crystal & space group & theory & volume of the conventional unit cell (12 atoms) [Å³] \\
\hline
ordered Ba₀.₅Ca₁.₅Ge & #26 & r²SCAN & 369.7 \\